First-principles data

Compound & Symmetry & Method & Volume of the conventional unit cell (16 atoms) [Å³] \\
\hline
LiPd2Sn & Fm-3m & PBE & 256.3 \\